Calculated properties

DFT (r2SCAN) run on V2WO6 [P42/mnm] finished: magnetic moment = 0.00 Bohr magnetons per atom
DFT (r2SCAN) run on ZnBa4 [I4/mmm] finished: magnetic moment = 0.00 Bohr magnetons per atom
r²SCAN+rVV10 run on Tl2PbTe3 [P-3m1] finished: magnetic moment = 0.00 Bohr magnetons per atom
r²SCAN+rVV10 run on Mn3Pd2Te8 [C2/m] finished: magnetic moment = 0.00 Bohr magnetons per atom
r²SCAN+U run on V2OF5 [P1] finished: magnetic moment = 0.12 Bohr magnetons per atom
DFT (r2SCAN) run on Zr5Mg3 [Pmm2] finished: magnetic moment = 0.00 Bohr magnetons per atom
r²SCAN+U run on Ga2PtCoO6 [Pcca] (remark: the magnetic order is undecided) finished: magnetic moment = 0.00 Bohr magnetons per atom
hybrid DFT (HSE06) run on Pt2Fe [I41/amd], (0 0 1) slab, slab thickness = 23.0 Å (remark: doubtful: the cells may be in different spin or electronic states, so their differences needn't come from the stated change) finished: magnetic moment = 1.41 Bohr magnetons per atom
DFT (r2SCAN) run on CoAsO4 [Cmmm] finished: magnetic moment = 0.00 Bohr magnetons per atom
DFT (PBEsol) run on Ni3CsGe4 [R-3m] finished: magnetic moment = 0.00 Bohr magnetons per atom
DFT (r2SCAN) run on Ta2CoP [P21/m] finished: magnetic moment = 0.11 Bohr magnetons per atom
rev-vdW-DF2 run on NiCo2PtGe2 [Pmm2] finished: magnetic moment = 0.22 Bohr magnetons per atom
DFT (r2SCAN) run on Ga2Rh4CoMn [P4/mmm] finished: magnetic moment = 0.99 Bohr magnetons per atom
DFT (r2SCAN) run on Co4WTi [F-43m] finished: magnetic moment = 1.12 Bohr magnetons per atom
DFT (r2SCAN) run on ZnScY2 [P4mm] finished: magnetic moment = 0.00 Bohr magnetons per atom
DFT (r2SCAN) run on Au2PuSi2 [I4/mmm] finished: magnetic moment = 0.00 Bohr magnetons per atom
DFT (r2SCAN) run on HgMg2Se3 [Cc] finished: magnetic moment = 0.00 Bohr magnetons per atom
r²SCAN+rVV10 run on MnSr2Te6 [Amm2] finished: magnetic moment = 0.00 Bohr magnetons per atom
DFT (r2SCAN) run on ZnAu2Zr3 [P4/mmm] finished: magnetic moment = 0.00 Bohr magnetons per atom
r²SCAN+rVV10 run on MoSnN2 [P-3m1] finished: magnetic moment = 0.00 Bohr magnetons per atom
HSE06+D3 run on SnHfS3 [Pnma] finished: magnetic moment = 0.00 Bohr magnetons per atom
hybrid DFT (HSE06) run on Tc3MnCa2O9 [Pnma] finished: magnetic moment = 0.00 Bohr magnetons per atom
r²SCAN+U run on Mn8Ba8O21 [Pm] finished: magnetic moment = 0.00 Bohr magnetons per atom
r²SCAN+rVV10 run on Cs2Rb6Pd [P-3m1] (remark: the magnetic order is undecided) finished: magnetic moment = 0.06 Bohr magnetons per atom
r²SCAN+U run on AuV2O6 [Ibam] finished: magnetic moment = 0.00 Bohr magnetons per atom
r²SCAN+rVV10 run on TiSi2O6 [C2/c] finished: magnetic moment = 0.00 Bohr magnetons per atom
DFT (r2SCAN) run on GaNiPd2 [Fmmm] finished: magnetic moment = 0.00 Bohr magnetons per atom
r²SCAN+U+rVV10 run on TiAsO3 [C2/c] finished: magnetic moment = 0.00 Bohr magnetons per atom
r²SCAN+U run on UFe2O6 [P-31m] finished: magnetic moment = 0.00 Bohr magnetons per atom
r²SCAN+rVV10 run on Ba3SiO [C2/c] finished: magnetic moment = 0.00 Bohr magnetons per atom
optPBE-vdW run on MnHgSe2 [R-3m] finished: magnetic moment = 0.72 Bohr magnetons per atom
DFT (r2SCAN) run on PtI2 [Pnnm] finished: magnetic moment = 0.00 Bohr magnetons per atom